First-principles data

Calculations on YAu2Ge2 [I4/mmm] with r2SCAN yield a resistivity times mean free path along worst axis of 18.9 ×10⁻¹⁶ Ω m².

With r2SCAN, we obtain for Sm2Fe17H3 [R-3m] a resistivity times mean free path along worst axis of 24.1 ×10⁻¹⁶ Ω m² and a spin polarisation of current of 63 %.

With r²SCAN+rVV10, we obtain for CaBi3S6 [P21/m] a resistivity times mean free path along worst axis of 275 ×10⁻¹⁶ Ω m².

With r2SCAN, we obtain for Y3Cu4Si4 [Immm] a resistivity times mean free path along worst axis of 49.8 ×10⁻¹⁶ Ω m².

Calculations on BaCuZn4 [C2/m] with r2SCAN yield a resistivity times mean free path along worst axis of 47.5 ×10⁻¹⁶ Ω m².

With r2SCAN, we obtain for Au2NbAl [P4/mmm] a resistivity times mean free path along worst axis of 13.6 ×10⁻¹⁶ Ω m².

Calculations on Zr3Cu4Sn6 [I4/mmm] with r2SCAN yield a resistivity times mean free path along worst axis of 58.1 ×10⁻¹⁶ Ω m².

With r2SCAN, we obtain for Sc4Sb2PSe [P2/m] a resistivity times mean free path along worst axis of 25.7 ×10⁻¹⁶ Ω m².